compound & symmetry & method & result \\
\hline
Cr2MgTe4 & Fd-3m, cubic & r²SCAN+rVV10 & cell volume (56 atoms) 1550 Å³ \\
AsMo & I41md, tetragonal & SevenNet-0 (machine-learned potential) & cell volume 131.4 Å³; number of formula units Z 4 \\
ScAg5 & P-62m & HSE & cell volume 109.4 Å³; number of atoms in the cell 6 \\
Cl8HfZr3 & R3m, rhombohedral & r²SCAN+D3(BJ) & cell volume (hexagonal axes) 765.0 Å³; number of atoms in the cell 36; volume per atom 21.25 Å³ \\
chalcopyrite AgAlS2 & I-42d, tetragonal & r²SCAN+D4 & cell volume 335.5 Å³; number of atoms in the cell 16 \\
CrB-type BNb & Cmcm, orthorhombic & r²SCAN & cell volume 91.36 Å³; number of atoms in the cell 8 \\
SSeZn2 & P-4m2, tetragonal & Stillinger-Weber (force field) & cell volume (4 atoms) 85.95 Å³ \\
wurtzite AsGa & - & r²SCAN & cell volume 91.02 Å³; number of formula units Z 2 \\
Cu3NaO6Ti2 & C2/m, monoclinic & r²SCAN+U & cell volume (Z = 2) 286.1 Å³ \\
Al6Ge5 & R-3c, rhombohedral & r²SCAN+rVV10 & cell volume (hexagonal axes, 66 atoms) 1317 Å³; volume per atom 19.95 Å³ \\
Ca4PtPd & C2/m & GGA-PBEsol & cell volume (12 atoms) 375.4 Å³ \\
Cu4KP3 & R-3m, rhombohedral & SCAN+rVV10 & cell volume (hexagonal axes, 24 atoms) 406.0 Å³ \\